{"compound": "TiVInC", "space_group": "No. 164", "method": "PBEsol", "unit cell volume [Å³]": 110.4, "number of formula units Z": 2}
{"compound": "TaAu4", "space_group": "I4/mmm", "method": "PET-OMAD-S (machine-learned potential)", "cell volume [Å³]": 169.6, "number of atoms in the cell": 10, "volume per atom [Å³]": 16.96}
{"compound": "Li3Cd2AuO6", "space_group": "No. 12", "method": "r2SCAN", "unit-cell volume (Z = 2) [Å³]": 266.4, "volume per atom [Å³]": 11.10}
{"compound": "La3Ni2Sn3", "space_group": "No. 63", "method": "r2SCAN", "cell volume V [Å³]": 805.1, "number of atoms in the cell": 32}